DFT results

Compound & Symmetry & Case & Functional & Proportion of lattice thermal conductivity due to interband phonon tunnelling at 300 K (Boltzmann transport, machine-learned interatomic potential) [%] & 4ph share of the total scattering rate of heat-carrying phonons at 300 K (phonon BTE with an ML potential) [%] & Mean free path above which phonons carry half of the heat at 300 K (Boltzmann transport, machine-learned potential) [nm] & aa component of the lattice thermal conductivity tensor at 300 K (phonon Boltzmann equation, ML interatomic potential) [W/mK] & κ$_{lat}$ along the b axis at 300 K from the phonon Boltzmann equation with a machine-learned potential [W/mK] & c-axis lattice thermal conductivity at 300 K from the Boltzmann transport equation with a machine-learned potential [W/mK] \\
\hline
VOF & Pnma & temperature: 300 & Boltzmann equation in PET-OMat, on a structure that the potential relaxed and DFT didn't & 2.95 & 5.7 & 23.2 & 8.55 & 6.36 & 23.00 \\
Ba$_4$ZrO$_6$ & R$\bar{3}$c & temperature: 300 & Boltzmann equation in PET-MAD, on a structure that the potential relaxed and DFT didn't & 29.71 & 13.9 & 3.5 & 1.23 & 1.23 & 1.89 \\